Simulation summary

CrAt2 in C2/m
functional: r2SCAN+rVV10
E_hull: 9 meV/atom
density ρ: 7.24 g/cm3
heat of formation with spin-orbit effects included: -0.233 eV/atom

Ba2ThP2N6 in R-3m
functional: r²SCAN
E_hull: 67 meV/atom
E_coh per atom: 5.37 eV/atom
density ρ: 5.80 g/cm3
heat of formation with spin-orbit effects included: -1.232 eV/atom

BaGeSiS4 in P21/m
functional: r2SCAN+rVV10
E_hull: 30 meV/atom
E_coh per atom: 4.53 eV/atom
density ρ: 3.42 g/cm3

RbCuCl3 (rubidium copper chloride) in C2/c
functional: r²SCAN
E_hull: 9 meV/atom
E_coh per atom: 3.08 eV/atom
density ρ: 3.27 g/cm3

KPaCl6 (potassium protactinium chloride) in C2/m
functional: r2SCAN+rVV10
E_hull: 0.0 meV/atom
E_coh per atom: 4.20 eV/atom
density ρ: 3.24 g/cm3
heat of formation with spin-orbit effects included: -2.250 eV/atom

Na2TaPN4 in I-4
functional: r²SCAN
E_hull: 35 meV/atom
E_coh per atom: 5.01 eV/atom
density ρ: 4.82 g/cm3
heat of formation with spin-orbit effects included: -0.925 eV/atom

LiAsBr4 in C2/c
functional: r2SCAN+rVV10
E_hull: 36 meV/atom
E_coh per atom: 2.63 eV/atom
density ρ: 4.12 g/cm3

C22H16N2O in P1
functional: r2SCAN+rVV10
E_hull: 227 meV/atom
E_coh per atom: 5.34 eV/atom
density ρ: 1.41 g/cm3

C3H7N2O4PS in P21/c
functional: r2SCAN+rVV10
E_hull: 124 meV/atom
E_coh per atom: 4.51 eV/atom
density ρ: 1.73 g/cm3

SrMgBiI (strontium magnesium bismuth iodide) in R-3m
functional: r2SCAN+rVV10
E_hull: 9 meV/atom
E_coh per atom: 3.13 eV/atom
density ρ: 5.05 g/cm3
heat of formation with spin-orbit effects included: -1.167 eV/atom

Sr11Ru4O24 (strontium ruthenium oxide) in I41/a
functional: r²SCAN
E_hull: 8 meV/atom
E_coh per atom: 5.16 eV/atom
density ρ: 5.36 g/cm3

Cs2UO2Br4 in P21/c
functional: r2SCAN+rVV10
E_hull: 0.0 meV/atom
E_coh per atom: 4.43 eV/atom
density ρ: 4.82 g/cm3
heat of formation with spin-orbit effects included: -2.304 eV/atom